- wurtzite BP, carbon atom occupying a phosphorus lattice site (CP): DFT-HSE06 (0/−) level relative to the valence band maximum 0.08 eV, (0/−) level's depth below the conduction band minimum 1.63 eV
- orthorhombic SrHfO$_{3}$(010)/tetragonal Ba$_{2}$SnO$_{4}$(001): r2SCAN+rVV10 with HSE06 band edges valence band offset (SrHfO$_{3}$ relative to Ba$_{2}$SnO$_{4}$) -0.105 eV, conduction band offset (SrHfO$_{3}$ relative to Ba$_{2}$SnO$_{4}$) 1.22 eV
- WAc$_{3}$O$_{7}$ (Cmcm): r2SCAN+U net magnetic moment μ 0.00 μ_B/atom
- Sn$_{2}$PtNiLa (P4/nmm): DFT-r2SCAN small-sphere absorption in water over the 400–700 nm range 20 μm²/μm³, small-sphere absorption in water over the 700–1350 nm range 7.1 μm²/μm³
- MgCa$_{3}$N (Pm$\bar{3}$m): DFT-PBEsol ρ(300 K) 20.6 μΩ·cm
- Ca$_{7}$LiGe$_{3}$H$_{3}$ (Pnma): DFT-r2SCAN closest Li–H contact distance 2.09 Å, closest Ca–H contact distance 2.46 Å, closest Li–Ge contact distance 2.79 Å, closest Ca–Ge contact distance 2.92 Å
- Cd$_{2}$GeSiP$_{4}$ (I$\bar{4}$): SevenNet-l3i5 (machine-learned potential) G$_{Hill}$ 25.74 GPa, Hill-averaged Young's modulus 68.20 GPa, single-crystal elastic constant C11 91.32 GPa, single-crystal elastic constant C12 54.44 GPa, single-crystal elastic constant C13 53.04 GPa, single-crystal elastic constant C33 81.18 GPa
- GaNiF$_{6}$ (R$\bar{3}$), calculated at 600 K: r2SCAN+U phonon frequency below which 50% of the heat is carried 84 cm^-1, phonon frequency below which 90% of the heat is carried 279 cm^-1
- BaP$_{2}$ (P2$_{1}$/c), (10$\bar{1}$) facet, Ba-terminated, with P beneath: r2SCAN+rVV10 workfunction 3.63 eV
- InPbSbBr$_{6}$ (P$\bar{3}$1c): r2SCAN+rVV10 Pb 6s PDOS per atom integrated over occupied states 2.0, occupied Pb 6s band centre relative to the VBM -7.69 eV, Pb 6p PDOS per atom integrated over occupied states 1.4, In 5s PDOS per atom integrated over occupied states 1.9, occupied In 5s band centre relative to the VBM -2.87 eV, In 5p PDOS per atom integrated over occupied states 0.8
- Mo$_{4}$PoTe$_{7}$ (P$\bar{3}$m1): DFT-HSE06 computed direct band gap 1.24 eV, computed E$_{g}$^SOC 1.09 eV
- WCaSr$_{2}$O$_{6}$ (P2$_{1}$/c), lithium atom occupying a strontium lattice site (LiSr): DFT-HSE06 (remark: further charges may be stable) (+/−) level relative to the valence band maximum 1.10 eV, (+/−) level's depth below the conduction band minimum 3.53 eV